Sc3CoB7 in Cmcm / r²SCAN / imaginary part of the interband dielectric function at 3 eV 16 / imaginary part of the interband dielectric function at 5 eV 8.4
Ti2MnIr in P4/mmm / r²SCAN / imaginary part of the interband dielectric function at 3 eV 27 / imaginary part of the interband dielectric function at 5 eV 15
PtSnSi in R-3m / r²SCAN / imaginary part of the interband dielectric function at 3 eV 12 / imaginary part of the interband dielectric function at 5 eV 6.3
Y3Si2 in Immm / r²SCAN / imaginary part of the interband dielectric function at 3 eV 12 / imaginary part of the interband dielectric function at 5 eV 7.5
ScAgAs2 in P4/nmm / r²SCAN / imaginary part of the interband dielectric function at 3 eV 15 / imaginary part of the interband dielectric function at 5 eV 7.4
AgS in P63/mmc / r²SCAN / imaginary part of the interband dielectric function at 0.5 eV 12 / imaginary part of the interband dielectric function at 0.75 eV 3.3 / imaginary part of the interband dielectric function at 1 eV 0.97 / imaginary part of the interband dielectric function at 1.25 eV 0.33 / imaginary part of the interband dielectric function at 1.5 eV 0.63 / imaginary part of the interband dielectric function at 2 eV 3.7
ScMgPt2 in Cmmm / r²SCAN / imaginary part of the interband dielectric function at 0.5 eV 59 / imaginary part of the interband dielectric function at 0.75 eV 64 / imaginary part of the interband dielectric function at 1 eV 30 / imaginary part of the interband dielectric function at 1.25 eV 18 / imaginary part of the interband dielectric function at 1.5 eV 17 / imaginary part of the interband dielectric function at 2 eV 11
ScCoRu2C in P4/mmm / r²SCAN / imaginary part of the interband dielectric function at 3 eV 25 / imaginary part of the interband dielectric function at 5 eV 9.3
Ba2Mg6Au3 in P-62m / r²SCAN / imaginary part of the interband dielectric function at 3 eV 3.2 / imaginary part of the interband dielectric function at 5 eV 3.8
Sc3S4 in Cmmm / r²SCAN / imaginary part of the interband dielectric function at 0.5 eV 0.48 / imaginary part of the interband dielectric function at 0.75 eV 0.17 / imaginary part of the interband dielectric function at 1 eV 0.13 / imaginary part of the interband dielectric function at 1.25 eV 0.28 / imaginary part of the interband dielectric function at 1.5 eV 0.84 / imaginary part of the interband dielectric function at 2 eV 0.48
Nb2RhPd6 in C2/m / r²SCAN / imaginary part of the interband dielectric function at 3 eV 25 / imaginary part of the interband dielectric function at 5 eV 7.5
ordered Ta2.5Nb0.5C2 in C2/m / r²SCAN / imaginary part of the interband dielectric function at 0.5 eV 50 / imaginary part of the interband dielectric function at 0.75 eV 41 / imaginary part of the interband dielectric function at 1 eV 30 / imaginary part of the interband dielectric function at 1.25 eV 27 / imaginary part of the interband dielectric function at 1.5 eV 27 / imaginary part of the interband dielectric function at 2 eV 22